[DFT (r2SCAN)] Ag5Ga7 (C2/m): real part of the dielectric constant at a wavelength of 633 nm = -23, imaginary dielectric function ε2(633 nm) = 24